DFT results

Calculations on the 119Sn Mössbauer resonance in Li₂BaIn₂Sn₂ (space group R-3m) with DFT (r2SCAN) yield a Sn Mössbauer shift δ (w.r.t. CaSnO₃ or SnO₂) of 2.09 mm/s, an electric quadrupole splitting at the tin nucleus of 0.92 mm/s, a zz component of the Sn electric-field-gradient tensor in its principal axis system of -11.2 ×10²¹ V/m² and an EFG asymmetry parameter η at the Sn site of 0.00.

Calculations on the 119Sn Mössbauer resonance in Cr₄SnSe₈ (space group R-3m) with DFT (r2SCAN) yield a Sn Mössbauer shift δ (w.r.t. CaSnO₃ or SnO₂) of 2.90 mm/s, an electric quadrupole splitting at the tin nucleus of 0.25 mm/s, a zz component of the Sn electric-field-gradient tensor in its principal axis system of -2.98 ×10²¹ V/m² and an EFG asymmetry parameter η at the Sn site of 0.00.

With DFT (r2SCAN), we obtain for the 119Sn Mössbauer spectrum of La2ScSnC (space group P4/mmm) a Sn Mössbauer shift δ (w.r.t. CaSnO₃ or SnO₂) of 1.83 mm/s, an electric quadrupole splitting at the tin nucleus of 0.91 mm/s, a zz component of the Sn electric-field-gradient tensor in its principal axis system of -11.0 ×10²¹ V/m² and an EFG asymmetry parameter η at the Sn site of 0.00.

Calculations on the 119Sn Mössbauer resonance in Cs₂SnP₄O₁₃ (space group P-1) with DFT (r2SCAN) yield a Sn Mössbauer shift δ (w.r.t. CaSnO₃ or SnO₂) of -0.19 mm/s, an electric quadrupole splitting at the tin nucleus of -0.42 mm/s, a zz component of the Sn electric-field-gradient tensor in its principal axis system of 4.99 ×10²¹ V/m² and an EFG asymmetry parameter η at the Sn site of 0.39.

Calculations on the 119Sn Mössbauer spectrum of YInSnCl6 (space group P312) with r2SCAN+rVV10 yield a Sn Mössbauer shift δ (w.r.t. CaSnO₃ or SnO₂) of 4.37 mm/s, an electric quadrupole splitting at the tin nucleus of -0.15 mm/s, a zz component of the Sn electric-field-gradient tensor in its principal axis system of 1.83 ×10²¹ V/m² and an EFG asymmetry parameter η at the Sn site of 0.00.

With DFT (r2SCAN), we obtain for the 119Sn Mössbauer resonance in Mg₁₆Zn₁₂Sn (space group Cm) a Sn Mössbauer shift δ (w.r.t. CaSnO₃ or SnO₂) of 2.16 mm/s, an electric quadrupole splitting at the tin nucleus of -0.58 mm/s, a zz component of the Sn electric-field-gradient tensor in its principal axis system of 6.92 ×10²¹ V/m² and an EFG asymmetry parameter η at the Sn site of 0.21.

Calculations on the 119Sn Mössbauer spectrum of ScTiSnC (space group P63mc) with DFT (r2SCAN) yield a Sn Mössbauer shift δ (w.r.t. CaSnO₃ or SnO₂) of 2.14 mm/s, an electric quadrupole splitting at the tin nucleus of 2.75 mm/s, a zz component of the Sn electric-field-gradient tensor in its principal axis system of -33.1 ×10²¹ V/m² and an EFG asymmetry parameter η at the Sn site of 0.00.

With DFT (r2SCAN), we obtain for the 119Sn Mössbauer resonance in Ag₁₄ZnSn (space group Amm2) a Sn Mössbauer shift δ (w.r.t. CaSnO₃ or SnO₂) of 2.05 mm/s and an electric quadrupole splitting at the tin nucleus of 0.13 mm/s.

Calculations on the 119Sn Mössbauer spectrum of InSn2Bi (space group P4/mmm) with r2SCAN+rVV10 yield a Sn Mössbauer shift δ (w.r.t. CaSnO₃ or SnO₂) of 2.92 mm/s, an electric quadrupole splitting at the tin nucleus of -0.12 mm/s, a zz component of the Sn electric-field-gradient tensor in its principal axis system of 1.47 ×10²¹ V/m² and an EFG asymmetry parameter η at the Sn site of 0.00.

With DFT (r2SCAN), we obtain for the 119Sn Mössbauer resonance in TiRhPdSn (space group I-4m2) a Sn Mössbauer shift δ (w.r.t. CaSnO₃ or SnO₂) of 1.34 mm/s, an electric quadrupole splitting at the tin nucleus of -0.55 mm/s, a zz component of the Sn electric-field-gradient tensor in its principal axis system of 6.64 ×10²¹ V/m² and an EFG asymmetry parameter η at the Sn site of 0.00.

Calculations on the 119Sn Mössbauer resonance in Ir₂SnSb (space group Pmc2₁) with DFT (r2SCAN) yield a Sn Mössbauer shift δ (w.r.t. CaSnO₃ or SnO₂) of 1.52 mm/s, an electric quadrupole splitting at the tin nucleus of -0.84 mm/s, a zz component of the Sn electric-field-gradient tensor in its principal axis system of 9.70 ×10²¹ V/m² and an EFG asymmetry parameter η at the Sn site of 0.56.

With DFT (r2SCAN), we obtain for the 119Sn Mössbauer resonance in Li₂CrSnF₆ (space group P1) a Sn Mössbauer shift δ (w.r.t. CaSnO₃ or SnO₂) of 3.80 mm/s, an electric quadrupole splitting at the tin nucleus of 1.65 mm/s, a zz component of the Sn electric-field-gradient tensor in its principal axis system of -19.7 ×10²¹ V/m² and an EFG asymmetry parameter η at the Sn site of 0.26.

With DFT (r2SCAN), we obtain for the 119Sn Mössbauer resonance in Zr₃SnN₂ (space group P6₃/mmc) a Sn Mössbauer shift δ (w.r.t. CaSnO₃ or SnO₂) of 2.02 mm/s, an electric quadrupole splitting at the tin nucleus of 2.42 mm/s, a zz component of the Sn electric-field-gradient tensor in its principal axis system of -29.2 ×10²¹ V/m² and an EFG asymmetry parameter η at the Sn site of 0.00.

With r2SCAN+rVV10, we obtain for the 119Sn Mössbauer resonance in Cs₃PaSn₂S₆ (space group C2/m) a Sn Mössbauer shift δ (w.r.t. CaSnO₃ or SnO₂) of 3.93 mm/s, an electric quadrupole splitting at the tin nucleus of 0.06 mm/s, a zz component of the Sn electric-field-gradient tensor in its principal axis system of -0.64 ×10²¹ V/m² and an EFG asymmetry parameter η at the Sn site of 0.90.

Calculations on the 119Sn Mössbauer resonance in Hf₂Ni₂Sn (space group P4/mbm) with DFT (r2SCAN) yield a Sn Mössbauer shift δ (w.r.t. CaSnO₃ or SnO₂) of 1.45 mm/s, an electric quadrupole splitting at the tin nucleus of -0.81 mm/s, a zz component of the Sn electric-field-gradient tensor in its principal axis system of 9.74 ×10²¹ V/m² and an EFG asymmetry parameter η at the Sn site of 0.00.